Computed values

1. LaSi2 deposited on InP(100): r²SCAN with HSE06 band edges (remark: this method failed a lab check: a barrier's change between two contacts on one III–V crystal; this method failed a lab check: a barrier's change between two nitrides or other such compounds on Si or Ge) Schottky barrier to the conduction band 0.32 eV, Schottky barrier to the valence band 1.02 eV